DFT results

| compound | space group | theory | result |
|---|---|---|---|
| yttrium cobalt palladium carbide Y₂CoPdC | P4/mmm, tetragonal | r²SCAN | unit cell volume 88.12 Å³; number of formula units Z 1 |
| Te₃Se | Im-3m, cubic | PBE+D3 | unit cell volume 239.3 Å³; number of atoms in the cell 8 |